* Cd₄S₄HCl in P2₁/m, (001) surface plane: HSE06, as a correction to r2SCAN+rVV10 HSE06 depth of the valence band maximum below the vacuum level 6.58 eV, depth of the HSE06 conduction band edge below the vacuum level at the most stable surface 3.94 eV